Calculated properties

Sc2Fe2GeSiC (space group Cm)
functional: r²SCAN
elastic constant (C44): 113 GPa
elastic constant (C55): 77.3 GPa
elastic constant (C66): 76.4 GPa
elastic constant (C15): 18.3 GPa
elastic constant (C25): 1.9 GPa
elastic constant (C35): 2.0 GPa

Pd2Ag3Au2 (space group C2/m)
functional: r²SCAN
elastic constant (C44): 51.9 GPa
elastic constant (C55): 33.5 GPa
elastic constant (C66): 54.6 GPa
elastic constant (C15): -18.1 GPa
elastic constant (C25): 1.2 GPa
elastic constant (C35): 17.4 GPa

TlMnF4·H2O (space group C2/c)
functional: r²SCAN+U
elastic constant (C44): 7.1 GPa
elastic constant (C55): 17.3 GPa
elastic constant (C66): 15.8 GPa
elastic constant (C15): 16.4 GPa
elastic constant (C25): 1.3 GPa
elastic constant (C35): 8.4 GPa

TiAuZn4 (space group P6/mmm)
functional: r²SCAN
elastic constant (C11): 213 GPa
elastic constant (C12): 89.1 GPa
elastic constant (C13): 65.7 GPa
elastic constant (C33): 196 GPa
elastic constant (C44): 29.6 GPa

MgIn2S4 (space group I-42m)
functional: r²SCAN+rVV10
elastic constant (C11): 52.2 GPa
elastic constant (C12): 39.4 GPa
elastic constant (C13): 27.4 GPa
elastic constant (C33): 46.0 GPa
elastic constant (C44): 24.6 GPa
elastic constant (C66): 35.9 GPa

Tm4Rh7Ge6 (space group Im-3m)
functional: r²SCAN
elastic constant (C11): 258 GPa
elastic constant (C12): 102 GPa
elastic constant (C44): 98.3 GPa

HfPtCuAl (space group F-43m)
functional: r²SCAN
elastic constant (C11): 201 GPa
elastic constant (C12): 163 GPa
elastic constant (C44): 52.2 GPa

Y2PdZn (space group Fm-3m)
functional: r²SCAN
elastic constant (C11): 122 GPa
elastic constant (C12): 59.6 GPa
elastic constant (C44): 33.0 GPa

Ag6NiF8 (space group R-3)
functional: r²SCAN+U
elastic constant (C11): 97.9 GPa
elastic constant (C12): 63.4 GPa
elastic constant (C13): 69.9 GPa
elastic constant (C33): 108 GPa
elastic constant (C44): 17.3 GPa
elastic constant (C14): -5.5 GPa

LaY3 (space group Cmmm)
functional: r²SCAN
elastic constant (C11): 63.0 GPa
elastic constant (C12): 22.6 GPa
elastic constant (C22): 42.7 GPa
elastic constant (C23): 22.5 GPa
elastic constant (C33): 61.6 GPa

Co2Al (space group P-3m1)
functional: r²SCAN
elastic constant (C11): 355 GPa
elastic constant (C12): 106 GPa
elastic constant (C13): 74.8 GPa
elastic constant (C33): 374 GPa
elastic constant (C44): 90.0 GPa
elastic constant (C14): -36.6 GPa

SrMgGa (space group C2/m)
functional: r²SCAN
elastic constant (C11): 49.7 GPa
elastic constant (C12): 25.1 GPa
elastic constant (C13): 18.2 GPa
elastic constant (C22): 70.7 GPa
elastic constant (C23): 22.7 GPa
elastic constant (C33): 52.9 GPa

Pr2Pd2In (space group P4/mbm)
functional: r²SCAN
elastic constant (C11): 107 GPa
elastic constant (C12): 65.5 GPa
elastic constant (C13): 69.0 GPa
elastic constant (C33): 109 GPa
elastic constant (C44): 39.6 GPa
elastic constant (C66): 36.9 GPa

SrCuZn (space group C2/m)
functional: r²SCAN
elastic constant (C46): 3.6 GPa

C10H6CrO5 (space group P-1)
functional: r²SCAN+rVV10
elastic constant (C44): 7.1 GPa
elastic constant (C55): 7.3 GPa
elastic constant (C66): 5.4 GPa
elastic constant (C14): 2.9 GPa
elastic constant (C15): -4.3 GPa
elastic constant (C16): -3.3 GPa

Ca3UO6 (space group R-3)
functional: r²SCAN
elastic constant (C15): 7.9 GPa

SrRh4Sb12 (space group Im-3)
functional: r²SCAN
elastic constant (C11): 178 GPa
elastic constant (C12): 49.5 GPa
elastic constant (C44): 39.8 GPa

Hf2ZrO (space group Cc)
functional: r²SCAN
elastic constant (C11): 243 GPa
elastic constant (C12): 114 GPa
elastic constant (C13): 97.2 GPa
elastic constant (C22): 245 GPa
elastic constant (C23): 95.9 GPa
elastic constant (C33): 263 GPa

SrAlNbO5 (space group C2/c)
functional: r²SCAN
elastic constant (C11): 187 GPa
elastic constant (C12): 74.2 GPa
elastic constant (C13): 73.0 GPa
elastic constant (C22): 286 GPa
elastic constant (C23): 87.5 GPa
elastic constant (C33): 238 GPa

CoZnAs (space group P4/nmm)
functional: r²SCAN
elastic constant (C11): 203 GPa
elastic constant (C12): 65.4 GPa
elastic constant (C13): 76.7 GPa
elastic constant (C33): 257 GPa
elastic constant (C44): 63.6 GPa
elastic constant (C66): 53.6 GPa

Ag5In (space group C2/m)
functional: r²SCAN
elastic constant (C11): 146 GPa
elastic constant (C12): 79.1 GPa
elastic constant (C13): 68.2 GPa
elastic constant (C22): 141 GPa
elastic constant (C23): 69.5 GPa
elastic constant (C33): 152 GPa

Ag2BeSiS4 (space group I-4)
functional: r²SCAN
elastic constant (C16): 0.4 GPa

NbCoPt2 (space group Pmmn)
functional: r²SCAN
elastic constant (C44): 74.2 GPa
elastic constant (C55): 95.7 GPa
elastic constant (C66): 92.7 GPa

AgRhSe2 (space group P63/mmc)
functional: r²SCAN
elastic constant (C11): 111 GPa
elastic constant (C12): 45.5 GPa
elastic constant (C13): 59.3 GPa
elastic constant (C33): 215 GPa
elastic constant (C44): 4.7 GPa

Ba2SrYS4 (space group P2/m)
functional: r²SCAN+rVV10
elastic constant (C46): 17.5 GPa

KO2 (space group P21/c)
functional: r²SCAN
elastic constant (C11): 43.7 GPa
elastic constant (C12): 10.1 GPa
elastic constant (C13): 26.1 GPa
elastic constant (C22): 57.2 GPa
elastic constant (C23): 11.2 GPa
elastic constant (C33): 45.0 GPa

TiCu4 (space group I4/m)
functional: r²SCAN
elastic constant (C16): -28.9 GPa

Ag2BiSnTe4 (space group P2/m)
functional: r²SCAN+rVV10
elastic constant (C46): 7.9 GPa

Te2SO7 (space group Pmn21)
functional: r²SCAN+rVV10
elastic constant (C11): 115 GPa
elastic constant (C12): 54.3 GPa
elastic constant (C13): 27.5 GPa
elastic constant (C22): 97.3 GPa
elastic constant (C23): 26.1 GPa
elastic constant (C33): 40.9 GPa

BaZnGeSe4 (space group Ama2)
functional: r²SCAN+rVV10 and r²SCAN
elastic constant (C11): 49.9 GPa
elastic constant (C12): 19.7 GPa
elastic constant (C13): 17.5 GPa
elastic constant (C22): 50.9 GPa
elastic constant (C23): 19.1 GPa
elastic constant (C33): 75.9 GPa

RbBaAsS4 (space group P21/m)
functional: r²SCAN+rVV10
elastic constant (C46): -1.8 GPa

BaSnO3 (space group R-3)
functional: r²SCAN
elastic constant (C15): 14.2 GPa